Computed values

DFT (PBEsol) predicts that Zr2PtNiSi2 (#160) has a polycrystalline shear modulus in the Voigt-Reuss-Hill approximation of 75.36 GPa, a VRH-averaged elastic modulus E of 195.8 GPa, an elastic constant C11 of 260.8 GPa, an elastic constant C12 of 115.4 GPa and an elastic constant C13 of 108.5 GPa.